compound & method & interfacial work of separation [J m-2] & smallest cross-interface atomic separation [angstrom] & interfacial dipole [eV] \\
\hline
As₂O₅ (100) (P2₁2₁2₁) with a Cu₂CdSiTe₄ (001) (I4̄2m) overlayer & r²SCAN+rVV10 & 1.16 & 1.91 & -2.29 \\